crystal	symmetry	case	method	remark	result	observed
AcZn2VN4	I-42m	-1% uniaxial strain along [001]	MACE-MPA-0+D3(BJ) (machine-learned potential)	-	volume 12.9 Å³ per atom	-
Au2Ag8InSb	C2/m	at 5 GPa	PBEsol	doubtful	density of states within about 0.4 eV of the Fermi level 0.239 states/eV per atom	-
C	Fd-3m	-3% biaxial strain in the (110) plane	r2SCAN	-	lowest optical phonon at the zone centre (negative if imaginary) 1346 cm⁻¹; mean electronic relative permittivity 5.712; long-wavelength refractive index (mean over directions) 2.390	unstrained C (diamond, Fd-3m): electronic permittivity 5.66, refractive index 2.419 (at 589 nm, yellow light)
NiPt2	Pnma	-	r2SCAN	-	net moment 0.54 μB per atom	-
Nb3AsP6O24	R3	-	r2SCAN	-	elastic constant (C15) -2.2 GPa	-
LuTaO4(010) [P2/c]/MoSe2(0001) [P63/mmc] junction	-	-	r2SCAN+rVV10 with HSE06 band edges	-	valence offset (film less substrate) -3.64 eV; conduction offset (film less substrate) 0.663 eV	-
Pb(111) on CaCO3(10−14) (calcite structure)	-	-	r2SCAN+rVV10	-	spacing 2.89 Å	-
KCeI4	C2/m	-	r2SCAN+rVV10	-	nearest neighbours (Ce–I) 3.09 Å; nearest neighbours (K–I) 3.47 Å	-